DFT results

| crystal | space group | system | method | remark | result |
|---|---|---|---|---|---|
| Ge7Si25 | P1, no. 1 | B-on-Ge substitution (BGe), 1a site (0.87, 0.37, 0.75), most favorable growth conditions for the defect | r²SCAN with HSE06 band edges | - | defect formation energy at the valence band maximum (q = 0) 1.13 eV; defect formation energy at the valence band maximum (q = -1) 1.16 eV |
| PbB2O3F2 | P31m, no. 157 | - | GW (G0W0@r²SCAN) | - | Z_CBM 0.86 |
| Fe2Co4PdPt8Al (113) surface | P4/mmm, no. 123 | - | r2SCAN meta-GGA | - | surface formation energy 1.9 J/m² |
| LuCu2O4 | C2/c, no. 15 | - | r2SCAN meta-GGA | - | me* at 17° from c 0.69 m₀; electron effective mass along b 1.1 m₀; me* at 17° from the (100) plane normal 7.2 m₀ |
| NpI3Cl | Cmcm, no. 63 | - | r²SCAN+rVV10 | - | cohesive energy (E_coh) 3.45 eV atom⁻¹; density ρ 5.26 g/cm3; formation enthalpy with spin-orbit coupling -1.325 eV atom⁻¹ |
| La2Pd2AsP | P-6m2, no. 187 | - | r2SCAN meta-GGA | - | size of the As NMR quadrupolar coupling CQ 54.0 MHz; highest-frequency As NQR line 27.0 MHz; electric field gradient Vzz at P -4.17 ×10²¹ V/m²; (Vxx − Vyy)/Vzz at the P site 0.00 |
| 2H-MoSe2 | - | - | r²SCAN with spin–orbit coupling | The undoped crystal's own electrons and holes change the coefficient by 10 μV/K or more up to 10¹⁸ per cm³ at 900 K, and the second set's often at heavier doping and lower temperature too. Those values hang on the gap, and on giving electrons and holes the same relaxation time. r2SCAN usually makes a gap too narrow. HSE06 gives these bands a gap of 1.37 eV | undoped thermopower at 600 K with ∇T along a -137 μV/K; undoped thermopower at 900 K with ∇T along a -66 μV/K; Seebeck coefficient along c at zero doping and T = 600 K -310 μV/K; Seebeck coefficient along c at zero doping and T = 900 K -210 μV/K |
| SrCa11 | P4/mmm, no. 123 | - | r2SCAN meta-GGA | - | shear modulus G 8.6 GPa; elastic modulus (E) 22.1 GPa; Poisson's ratio (μ) 0.29; density ρ 1.65 g/cm3; bulk modulus B 17.2 GPa; universal anisotropy index A^U 3.3 |